Calculated properties

Pd1 Pu1 Rb1 S3 in No. 11
functional: r2SCAN+rVV10
sizes of spin moments (with spin-orbit coupling, Pd): 0.12 μB
sizes of spin moments (with spin-orbit coupling, Pu): 3.97 μB
net spin moment (with spin-orbit coupling): 3.85 μB per formula unit

Ga4 In2 O9 in No. 165
functional: an optimally tuned hybrid (PBE-based, with a spin-orbit correction)
calculated excess of the least direct gap over the band gap, by the optimally tuned hybrid: 0.07 eV

Zn2GeSiP4 in I-4
functional: HSE06 with spin–orbit coupling
undoped Seebeck coefficient with scattering by density of states (900 K): -233 μV/K

Cu1 Hf4 Ni1 P2 in No. 6
functional: DFT (r2SCAN)
interband ε2 (3 eV): 13
interband ε2 (5 eV): 10

Au3 Bi1 Si1 in No. 31
functional: hybrid DFT (HSE06)
calculated band gap: 0.00 eV

C₂₀H₂₄CoN₁₄O₄ in No. 2
functional: r2SCAN+rVV10
net magnetic moment: 0.05 μB/atom

Ag1 Ba1 Er1 S3 in No. 12
functional: DFT (r2SCAN)
strongest infrared line: 164 cm-1
strongest infrared line's intensity: 597 km/mol
total infrared intensity: 2302 km/mol
highest polar longitudinal frequency: 297 cm-1

Al4 Co1 Ni1 Y2 in No. 38
functional: DFT (r2SCAN)
mean Bader charge (Y): 1.59 e
mean Bader charge (Co): -3.38 e
mean Bader charge (Ni): -3.12 e
mean Bader charge (Al): 0.83 e

silver tetrachloroaurate in No. 15
functional: r2SCAN+rVV10
bulk modulus: 20 GPa

As1 Pd6 Sn2 in No. 189
functional: DFT (r2SCAN)
states at the Fermi level per eV per atom of its element (Pd 4d): 0.12
states at the Fermi level per eV per atom of its element (Sn 5s): 0.045
states at the Fermi level per eV per atom of its element (Sn 5p): 0.26
states at the Fermi level per eV per atom of its element (As 4s): 0.056
states at the Fermi level per eV per atom of its element (As 4p): 0.23

Br2 I4 Rb2 Tc1 in No. 12
functional: r2SCAN with spin–orbit coupling
orbital moments (spins along b, Br): 0.001 μB

magnesium indium telluride in No. 166
functional: r2SCAN+rVV10
hole mass (in the ab plane): 0.94 m_e
hole mass (along c): 43 m_e

Cl7 Fe2 Fr1 in No. 2
functional: r2SCAN+U
largest atomic moment: 3.99 μB
magnetisation: 0.00 T
lead of parallel spins over the best other order: -19 meV per magnetic atom

Cr1 H6 Li1 Na2 in No. 225
functional: DFT (r2SCAN)
mean Bader basin volume (Na): 9.0 Å³
mean Bader basin volume (Li): 3.5 Å³
mean Bader basin volume (Cr): 11.1 Å³
mean Bader basin volume (H): 10.8 Å³

Ag2 C2 O5 in No. 1
functional: DFT (r2SCAN)
nearest neighbours (C–O): 1.23 Å
nearest neighbours (Ag–O): 2.34 Å

Zr3Si in P42/n, at 300 K
functional: DFT (r2SCAN)
frequency below which heat is carried (50%): 59 cm-1
frequency below which heat is carried (90%): 104 cm-1

hexagonal WSe₂ (0001)/hexagonal MoS₂ (0001) interface
functional: r2SCAN+rVV10
work of separation: 0.408 J/m²
shortest distance across: 3.62 Å
interface dipole: -0.180 eV

Cd3Zn2TeSe4 in Imm2
functional: r2SCAN and r2SCAN+rVV10
remark: signs depend on the cell's orientation
electrons' part of the Pockels coefficient (r42): 3.05 pm/V
electrons' part of the Pockels coefficient (r23): 2.94 pm/V
electrons' part of the Pockels coefficient (r51): -2.24 pm/V
electrons' part of the Pockels coefficient (r13): -2.22 pm/V
electrons' part of the Pockels coefficient (r33): 0.48 pm/V

Ni1 Ru4 Y5 in No. 123
functional: DFT (r2SCAN)
field gradient Vzz (Ni): -1.16 ×10²¹ V/m²
field gradient's asymmetry (Ni): 0.00
quadrupole coupling size (Ni): 4.56 MHz
highest NQR line (Ni): 2.28 MHz

Al2 Mg1 O6 Ti1 in No. 146, -3.6% strain along [0001], no Poisson relaxation
functional: G0W0+BSE
binding energy of the lowest direct exciton: 1.143 eV
energy of the lowest bright exciton: 5.406 eV
refractive index at 589 nm with excitons: 1.951

C3 Sc2 Ta4 Zn3 in No. 15
functional: DFT (r2SCAN)
mean Bader basin volume (Sc): 11.2 Å³
mean Bader basin volume (Ta): 14.7 Å³
mean Bader basin volume (Zn): 20.0 Å³
mean Bader basin volume (C): 12.4 Å³

Ca1 I6 Mg2 in No. 12
functional: r2SCAN with spin–orbit coupling
valence spin splitting: 0.00 meV
valence spin splitting coefficient α: 0.00 eV Å
conduction spin splitting: 0.00 meV
conduction spin splitting coefficient α: 0.00 eV Å

Ag1 P1 S4 in No. 2
functional: r2SCAN+rVV10
energy above hull: 89 meV/atom
cohesive energy: 3.28 eV/atom
density: 2.90 g/cm³

TiPd2Ag in P4/mmm
functional: DFT (r2SCAN)
colour CIELAB (L*): 78
colour CIELAB (a*): 3
colour CIELAB (b*): 3
colour CIELAB (C*): 5

RbSr4(BO3)3 in Ama2, electrons
functional: r2SCAN with spin–orbit coupling
Seebeck coefficient at 900 K (doping 1e+18 per cm³): -545 μV/K
Seebeck coefficient at 900 K (doping 1e+19 per cm³): -348 μV/K
Seebeck coefficient at 900 K (doping 1e+20 per cm³): -165 μV/K

Bi1 Li1 Sr1 in No. 62
functional: r2SCAN+rVV10 shifted to the HSE06 gap
calculated onset above band gap: 0.45 eV
onset of direct absorption at 10 per μm: 2.10 eV
direct absorption at 589 nm: 10 per μm
efficiency of an ideal solar cell 0.5 μm thick by direct absorption: 21.4 %

C₅H₇Br₃N₂ in No. 14
functional: r2SCAN with spin–orbit coupling
valence spin splitting: 0.00 meV
valence spin splitting coefficient α: 0.00 eV Å
conduction spin splitting: 0.00 meV
conduction spin splitting coefficient α: 0.00 eV Å

Ag1 Ca2 Si3 in No. 69, As on the Si site (AsSi) (site 2 of 2), 1 out of 12
functional: r2SCAN+SOC
remark: doubtful: it includes the strain energy of another functional's geometry
substitution energy: -0.30 eV

GaSe (0001) [P6₃/mmc] on a tetragonal CaHCl (001) substrate
functional: r2SCAN+rVV10 with HSE06 band edges
valence offset (film less substrate): 1.74 eV
conduction offset (film less substrate): -1.39 eV

Co2 Pd1 in No. 139
functional: DFT (r2SCAN)
net magnetic moment: 1.43 μB/atom

gadolinium nickel borocarbide in No. 139
functional: PBEsol+U
calculated band gap: 0.00 eV

Ca1 Sn8 Sr2 in No. 12
functional: DFT (r2SCAN)
permittivity at 633 nm (ε1): -1.7
permittivity at 633 nm (ε2): 24